Computed values

Sc6Co3In2Ga (Cmmm) by DFT (LDA) (remark: another spin order may be lower) => total magnetic moment 1.63 μB per formula unit